r2SCAN+rVV10 gives Co2TeO6 (space group P312) a unit-cell volume of 89.91 Å³, a number of formula units Z of 1 and a volume per atom of 9.990 Å³.

WC predicts that tellurium (space group Pm-3m) has a unit-cell volume (1 atom) of 31.23 Å³.